We ran HSE06 on Cs2NaLuF6 [Fm-3m] and found that its calculated min. direct gap is 9.026 eV.
We ran r²SCAN+SOC on mobile holes (h⁺) in Ag2ZnIn2S5 [Cm] (remark: The undoped crystal's own electrons and holes change the coefficient by 10 μV/K or more up to 10¹⁸ per cm³ at 600 K and up to 10¹⁹ at 900 K, and the second set's often at heavier doping and lower temperature too. Those values, of which some even have their sign reversed, hang on the gap, and on giving electrons and holes the same relaxation time. r2SCAN usually makes a gap too narrow. HSE06 gives these bands a gap of 1.25 eV) and found that its S (900 K, doping 1e+18 cm⁻³) is -104 uV/K, its S (900 K, doping 1e+19 cm⁻³) is 390 uV/K, its S (900 K, doping 1e+20 cm⁻³) is 248 uV/K and its S (900 K, doping 1e+21 cm⁻³) is 79 uV/K.
When Ti3Pt4Si4 [Immm] is calculated with r²SCAN, the PDOS(E_F) of titanium 3d orbitals per eV per atom of Ti is 1.10, the PDOS(E_F) of platinum 5d orbitals per eV per atom of Pt is 0.26 and the PDOS(E_F) of silicon 3p orbitals per eV per atom of Si is 0.16.
We ran r²SCAN+rVV10 on CsTlPuTe3 [P2_1/m] and found that its mean Bader effective charge Q_B of Cs is 0.78 e, its mean Bader effective charge Q_B of Tl is 0.27 e, its mean Bader effective charge Q_B of Pu is 1.60 e and its mean Bader effective charge Q_B of Te is -0.88 e.
When the point defect Ge_B in triclinic Mg2B2O5 (2i site at (0.16, 0.12, 0.83)) is calculated with r²SCAN with HSE06 band edges (remark: further charges may be stable), the no-phonon line energy for hole trapping by the defect in charge state 0 is 3.72 eV, the d_FC (hole capture, initial charge state 0) is 2.03 eV, the average phonon energy for hole capture in charge state 0 is 57 meV, the lower-bound estimate of the Huang–Rhys parameter S for hole trapping in charge state 0 is 35.6 and the peak emission energy E_em for hole capture at charge 0 (if radiative) is 1.69 eV.
We ran r²SCAN+rVV10 on orthorhombic V2B3(010)/tetragonal LaCuOSe(100) and found that its shortest interfacial contact distance is 2.13 Å and its interface dipole is 1.60 eV.
We ran HSE06 on a neutral In interstitial in In4P3As [P3m1] (32-atom cell) and found that its calculated largest gap near E_F is 0.399 eV and its calculated highest occupied to lowest unoccupied eigenvalue gap is 0.000 eV.
When Ti3PdN [Pm-3m] is calculated with r²SCAN, the PDOS(E_F) of titanium 3d orbitals per eV per atom of Ti is 0.57, the PDOS(E_F) of palladium 4d orbitals per eV per atom of Pd is 0.21 and the PDOS(E_F) of nitrogen 2p orbitals per eV per atom of N is 0.023.
When Mg3NiIn [C2/m] is calculated with r²SCAN, the ΔE_f is -0.05 eV/atom.
When Ga4SnO8 [C2/m] is calculated with G0W0 with spin-orbit coupling, the calculated VBM–CBM gap is 4.73 eV.
When BaCo2SnN2 [P-1] is calculated with r²SCAN (remark: the magnetic order is undecided), the maximum on-site magnetic moment is 2.02 Bohr magnetons, the net magnetization is 0.34 T and the magnitude of the spin polarisation of the Fermi-level density of states is 30 %.
We ran r²SCAN+U on A-site ordered spinel LiGaCr4O8 and found that its E(VB) − E(VB−1) in the spin channel of the valence-band maximum is 0.00 eV.
We ran r²SCAN+rVV10 on a configurationally random alloy of W0.111Mo0.889Se2 [P6_3/mmc] and found that its enthalpy of mixing is -0.5 meV/atom, its regular-solution interaction parameter is -0.016 eV per shared site, its D_calc is 7.07 g/cm3 and its relative volume of mixing ΔV_mix/V_Vegard is 0.0 %.
When SrCu2SiS4 [I222] is calculated with r²SCAN, the electron DOS mass m_de is 0.47 m₀, the effective DOS N_c (T = 300 K) is 8e+18 per cm³, the energy of the next conduction band above the lowest one is 1.03 eV, the effective mass of holes is 0.52 m₀, the hole density-of-states effective mass is 0.51 m₀ and the effective density of states for holes at T = 300 K is 9.2e+18 per cm³.
When Nb2CrSi2 [P4/mbm] is calculated with r²SCAN, the mean Bader effective charge Q_B of Nb is 0.86 e, the mean Bader effective charge Q_B of Cr is 0.50 e and the mean Bader effective charge Q_B of Si is -1.11 e.
We ran r²SCAN on Sr2PbO4 [Pbam] (at 300 K) and found that its κ_ph is 7.0 W/m·K, its lattice thermal conductivity κ_l in the absence of isotopic disorder is 7.0 W/m·K, its lattice contribution to the thermal conductivity with 100 nm grains is 4.2 W/m·K, its phonon thermal diffusivity D_ph is 3.1 mm²/s, its heat capacity at constant volume (C_v) is 2.27 MJ/(m³ K) and its heat-capacity-weighted relative anharmonic linewidth (% of phonon frequency) is 2.6.
We ran r²SCAN on Zr8Pt3Ag [P4/mmm] and found that its imaginary part of the interband dielectric function at 0.5 eV is 53, its imaginary part of the interband dielectric function at 0.75 eV is 47, its imaginary part of the interband dielectric function at 1 eV is 38, its imaginary part of the interband dielectric function at 1.25 eV is 32, its imaginary part of the interband dielectric function at 1.5 eV is 32 and its imaginary part of the interband dielectric function at 2 eV is 28.
We ran r²SCAN on the Mössbauer hyperfine parameters of 119Sn in Ga2SnF8 [P-3m1] and found that its δ(Sn) relative to CaSnO3 or SnO2 is 4.53 mm/s, its tin quadrupole splitting Δ is -0.65 mm/s, its electric field gradient V_zz at Sn is 7.86 ×10²¹ V/m² and its Sn quadrupolar asymmetry parameter η_Q is 0.00.
When interstitial Be in Cd4BeSe5 [I-4] (in the growth that favours it most) is calculated with r²SCAN+rVV10 with HSE06 band edges (remark: further charges may be stable), the ΔH_f (E_F = E_VBM + E_g/2) is 1.09 eV.
When the (010) facet of Co2Pt6Ni [Fmmm] (5.6 Å thick) is calculated with r²SCAN, the mean nearest-neighbour distance is 2.594 Å, the distance between the top and bottom atomic planes of the slab is 3.534 Å and the closest atom–atom distance is 2.587 Å.
We ran r²SCAN on CuInZrSe3 [P2_1/m] and found that its mean Bader effective charge Q_B of Cu is 0.32 e, its mean Bader effective charge Q_B of In is 0.69 e, its mean Bader effective charge Q_B of Zr is 1.99 e and its mean Bader effective charge Q_B of Se is -1.00 e.
When FrEuMo2O8 [P-3m1] is calculated with r²SCAN+U, the calculated VBM–CBM gap is 0.75 eV.
When trigonal ZrS2(0001)/trigonal SrGeTeO6(0001) is calculated with r²SCAN+rVV10, the work of separation is 0.31 J m⁻², the shortest interfacial contact distance is 3.06 Å and the interface dipole is 0.79 eV.
When SrMnSbO6 [P312] (evaluated at temperature T = 300 K) is calculated with r²SCAN+U, the cubic anharmonic force as a percentage of the harmonic force at classical thermal displacements is 19, the percentage contribution of four-phonon processes to the scattering of heat-carrying phonons is 5 and the percentage contribution of tunneling to thermal conductivity is 6.
We ran r²SCAN on LaIrPdGe2 [P4/nmm] and found that its ratio of absorption cross-section to particle volume for a small sphere suspended in water at wavelengths of 400 to 700 nm is 23 μm²/μm³ and its ratio of absorption cross-section to particle volume for a small sphere suspended in water at wavelengths of 700 to 1350 nm is 5.6 μm²/μm³.
When LiTl2Cr3F12 [C2] is calculated with HSE06, the calculated VBM–CBM gap is 4.94 eV.
When InAlB2P4 [P3m1] (-4.5% biaxial strain in (0001), no Poisson relaxation) is calculated with HSE06, the average DOS within approximately ±0.2 eV of the Fermi level is 0.132 states/eV per atom.
We ran HSE06+SOC on BiSc3S6 [P2_1/m] and found that its intrinsic conductivity per unit relaxation time (σ/τ) along the best-conducting principal axis at T = 900 K is 4.5e-05 ×10¹⁸ per Ω m s, its σ/τ (no doping, second principal direction, T = 900 K) is 2.3e-05 ×10¹⁸ per Ω m s and its smallest principal value of intrinsic σ/τ at 900 K is 1.1e-05 ×10¹⁸ per Ω m s.
When RhPt2Ag [P4/mmm] is calculated with r²SCAN, the net magnetization is 0.33 T and the spin polarization at the Fermi level is -11 %.
When Sc3InN4 [Pmmm] is calculated with revPBE0, the calculated min. direct gap is 2.566 eV.
When Rb3USn2S6 [C2/m] is calculated with r²SCAN+rVV10 shifted to the HSE06 gap, the n_∞ is 2.54, the optical permittivity ε_opt is 6.47, the 589 nm refractive index is 2.97, the Δn (long-wavelength limit) is 0.372, the birefringence at 589 nm is 0.761 and the lowest photon energy with direct absorption coefficient α_dir ≥ 1 μm⁻¹ is 1.95 eV.
We ran r²SCAN on Ba2MgSi2O7 [P-421m] and found that its electron–LO-phonon coupling constant α_e is 2.70, its E_b (electron polaron) is 146 meV, its polaronic electron mass is 0.84 m₀, its hole–LO-phonon Fröhlich coupling α_h is 13.0 and its average LO phonon energy is 52 meV.